Computed values

Calculations on Sn3SeS5 [R3] with rVV10 yield a unit cell volume (hexagonal axes, Z = 3) of 653.0 Å³ and a volume per atom of 24.18 Å³.

With HSEsol, we obtain for spinel Cr2ZnS4 a volume of the unit cell (Z = 8) of 975.0 Å³ and a volume per atom of 17.41 Å³.

With RPBE, we obtain for SnPd2Li [Fm-3m] a unit-cell volume of 263.5 Å³ and a number of formula units Z of 4.

With r2SCAN meta-GGA, we obtain for NaZn2AlS4 [I-42m] a conventional cell volume of 336.3 Å³ and a number of formula units Z of 2.